Calculated properties

The (Ga_Si + B_Ge) complex in zinc-blende SiGe in F-43m, No. 216 (ordered alloy structure) was studied in HSE06 hybrid DFT (remark: shallow levels aren't counted), where its sole stable charge state q equals -2 e.
Within HSE06 hybrid DFT, P on Si's site next to interstitial O in diamond cubic Si in Fd-3m (remark: shallow levels aren't counted) is found to have a sole stable charge state q of 1 e.
The (Hf_In + Al_Ga) complex in monoclinic InGaZnO4 in P2/m, No. 10 (ordered alloy structure) was studied in HSE06 hybrid DFT (remark: shallow levels aren't counted), where its sole stable charge state q equals 1 e.